First-principles data

formula	space group	functional	minimum beryllium–bromine bond distance d_min [Å]	minimum tin–bromine bond distance d_min [Å]	minimum rubidium–bromine bond distance d_min [Å]
monoclinic SnBeRbBr5	C2/c	r2SCAN+rVV10	2.20	2.82	3.26